formula, symmetry, functional, result, lab value
AgIn3Sn, Fmmm, r²SCAN, E above hull 120 meV per atom; cohesive energy 2.58 eV per atom; DOS(EF) 0.40 per eV per atom; unrenormalized Sommerfeld coefficient γ0 4.75 mJ/(mol K²); crystallographic density Dx 7.46 g cm⁻³; formation energy E_f calculated with spin–orbit coupling (SOC) 0.081 eV per atom, -
ScMgZn2, P63/mmc, r²SCAN, E above hull 36 meV per atom; cohesive energy 2.46 eV per atom; DOS(EF) 0.34 per eV per atom; unrenormalized Sommerfeld coefficient γ0 3.24 mJ/(mol K²); crystallographic density Dx 4.60 g cm⁻³, -
Rh₂MgP₂, "I4/mmm, tetragonal", r²SCAN, E above hull 76 meV per atom; cohesive energy 4.63 eV per atom; DOS(EF) 0.24 per eV per atom; unrenormalized Sommerfeld coefficient γ0 2.85 mJ/(mol K²); crystallographic density Dx 6.56 g cm⁻³, -
ZnSb, P-1, r2SCAN+rVV10, E above hull 27 meV per atom; cohesive energy 2.27 eV per atom; DOS(EF) 0.07 per eV per atom; unrenormalized Sommerfeld coefficient γ0 0.34 mJ/(mol K²); crystallographic density Dx 6.05 g cm⁻³; formation energy E_f calculated with spin–orbit coupling (SOC) -0.028 eV per atom, "ZnSb (Pbca): density = 6.33 g/cm³ (300 K), formation enthalpy = -4.552 kcal/mol, or -0.0987 eV/atom (298 K)"
ordered Ba₀.₅Sr₁.₅PdO₂F₂, "P4mm, tetragonal", r²SCAN, E above hull 63 meV per atom; cohesive energy 5.00 eV per atom; DOS(EF) 0.22 per eV per atom; unrenormalized Sommerfeld coefficient γ0 3.71 mJ/(mol K²); crystallographic density Dx 5.76 g cm⁻³, -
Sn₄RhCo, "I4/mcm, tetragonal", r²SCAN, E above hull 117 meV per atom; cohesive energy 3.95 eV per atom; DOS(EF) 0.36 per eV per atom; unrenormalized Sommerfeld coefficient γ0 5.10 mJ/(mol K²); crystallographic density Dx 8.92 g cm⁻³; formation energy E_f calculated with spin–orbit coupling (SOC) -0.082 eV per atom, -
Ag₅BS₄, "Pmmn, orthorhombic", r²SCAN, E above hull 26 meV per atom; cohesive energy 3.44 eV per atom; DOS(EF) 0.013 per eV per atom; unrenormalized Sommerfeld coefficient γ0 0.3 mJ/(mol K²); crystallographic density Dx 6.10 g cm⁻³, -
Sn₂Au₂Sb, "Cc, monoclinic", r2SCAN+rVV10, E above hull 94 meV per atom; cohesive energy 3.50 eV per atom; DOS(EF) 0.39 per eV per atom; unrenormalized Sommerfeld coefficient γ0 4.55 mJ/(mol K²); crystallographic density Dx 10.13 g cm⁻³; formation energy E_f calculated with spin–orbit coupling (SOC) -0.044 eV per atom, -
Hg₂Cs₆Cl, "P2₁/c, monoclinic", r²SCAN, E above hull 42 meV per atom; cohesive energy 1.27 eV per atom; DOS(EF) 0.32 per eV per atom; unrenormalized Sommerfeld coefficient γ0 6.75 mJ/(mol K²); crystallographic density Dx 3.43 g cm⁻³, -
Zn₆YBa₂, "P6/mmm, hexagonal", r²SCAN, E above hull 116 meV per atom; cohesive energy 2.09 eV per atom; DOS(EF) 0.80 per eV per atom; unrenormalized Sommerfeld coefficient γ0 17.01 mJ/(mol K²); crystallographic density Dx 5.61 g cm⁻³, -
AgBa₄, "Fdd2, orthorhombic", r²SCAN, E above hull 4 meV per atom; cohesive energy 2.31 eV per atom; DOS(EF) 0.78 per eV per atom; unrenormalized Sommerfeld coefficient γ0 9.20 mJ/(mol K²); crystallographic density Dx 3.73 g cm⁻³, -
Co₉Hf₂La, "R3̄m, rhombohedral", r²SCAN, E above hull 80 meV per atom; cohesive energy 5.04 eV per atom; DOS(EF) 0.94 per eV per atom; unrenormalized Sommerfeld coefficient γ0 26.8 mJ/(mol K²); crystallographic density Dx 10.16 g cm⁻³; formation energy E_f calculated with spin–orbit coupling (SOC) -0.106 eV per atom, -
MnCr₃Ta₂, "R3̄m, rhombohedral", r²SCAN, E above hull 90 meV per atom; cohesive energy 4.89 eV per atom; DOS(EF) 0.81 per eV per atom; unrenormalized Sommerfeld coefficient γ0 11.46 mJ/(mol K²); crystallographic density Dx 11.6 g cm⁻³; formation energy E_f calculated with spin–orbit coupling (SOC) 0.040 eV per atom, -
BiMg₃, "I4/mmm, tetragonal", r²SCAN, E above hull 116 meV per atom; cohesive energy 1.94 eV per atom; DOS(EF) 0.36 per eV per atom; unrenormalized Sommerfeld coefficient γ0 3.36 mJ/(mol K²); crystallographic density Dx 4.86 g cm⁻³; formation energy E_f calculated with spin–orbit coupling (SOC) -0.062 eV per atom, -
In₂YCaTe₄, "P2/m, monoclinic", r2SCAN+rVV10, E above hull 86 meV per atom; cohesive energy 3.82 eV per atom; DOS(EF) 0.45 per eV per atom; unrenormalized Sommerfeld coefficient γ0 8.56 mJ/(mol K²); crystallographic density Dx 5.61 g cm⁻³; formation energy E_f calculated with spin–orbit coupling (SOC) -1.079 eV per atom, -
Zr₂CSe, "R3m, rhombohedral", r²SCAN, E above hull 22 meV per atom; cohesive energy 6.75 eV per atom; DOS(EF) 0.11 per eV per atom; unrenormalized Sommerfeld coefficient γ0 1.04 mJ/(mol K²); crystallographic density Dx 6.89 g cm⁻³, -
PaCuTlS₄, "P2₁/m, monoclinic", r²SCAN, E above hull 12 meV per atom; cohesive energy 4.55 eV per atom; DOS(EF) 0.12 per eV per atom; unrenormalized Sommerfeld coefficient γ0 1.89 mJ/(mol K²); crystallographic density Dx 6.56 g cm⁻³; formation energy E_f calculated with spin–orbit coupling (SOC) -1.077 eV per atom, -
SnIn₃Pt₄La₂, "P4̄m2, tetragonal", r²SCAN, E above hull 51 meV per atom; cohesive energy 5.00 eV per atom; DOS(EF) 0.55 per eV per atom; unrenormalized Sommerfeld coefficient γ0 13.0 mJ/(mol K²); crystallographic density Dx 11.01 g cm⁻³; formation energy E_f calculated with spin–orbit coupling (SOC) -0.875 eV per atom, -
SnAu₄Cu, "Pmmm, orthorhombic", r²SCAN, E above hull 89 meV per atom; cohesive energy 3.45 eV per atom; DOS(EF) 0.28 per eV per atom; unrenormalized Sommerfeld coefficient γ0 3.90 mJ/(mol K²); crystallographic density Dx 15.01 g cm⁻³; formation energy E_f calculated with spin–orbit coupling (SOC) 0.029 eV per atom, -
MnPbLiCl₆, "P3̄1c, trigonal", r2SCAN+U, E above hull 43 meV per atom; DOS(EF) 0.38 per eV per atom; unrenormalized Sommerfeld coefficient γ0 8.10 mJ/(mol K²); crystallographic density Dx 3.65 g cm⁻³; formation energy E_f calculated with spin–orbit coupling (SOC) -1.404 eV per atom, -
Bi₂Ca₆P, "P2₁/c, monoclinic", r2SCAN+rVV10, E above hull 93 meV per atom; cohesive energy 3.36 eV per atom; DOS(EF) 0.13 per eV per atom; unrenormalized Sommerfeld coefficient γ0 2.88 mJ/(mol K²); crystallographic density Dx 3.82 g cm⁻³; formation energy E_f calculated with spin–orbit coupling (SOC) -0.913 eV per atom, -
YPt3Ga6, P21/m, r²SCAN, E above hull 61 meV per atom; cohesive energy 4.56 eV per atom; DOS(EF) 0.31 per eV per atom; unrenormalized Sommerfeld coefficient γ0 7.4 mJ/(mol K²); crystallographic density Dx 10.38 g cm⁻³; formation energy E_f calculated with spin–orbit coupling (SOC) -0.725 eV per atom, -
TaCo9Al2, P4/mmm, r²SCAN, E above hull 84 meV per atom; cohesive energy 4.98 eV per atom; DOS(EF) 0.59 per eV per atom; unrenormalized Sommerfeld coefficient γ0 16.7 mJ/(mol K²); crystallographic density Dx 9.02 g cm⁻³; formation energy E_f calculated with spin–orbit coupling (SOC) -0.174 eV per atom, -
LaIr2Al5, Immm, r²SCAN, E above hull 45 meV per atom; cohesive energy 5.38 eV per atom; DOS(EF) 0.42 per eV per atom; unrenormalized Sommerfeld coefficient γ0 7.84 mJ/(mol K²); crystallographic density Dx 7.37 g cm⁻³; formation energy E_f calculated with spin–orbit coupling (SOC) -0.854 eV per atom, -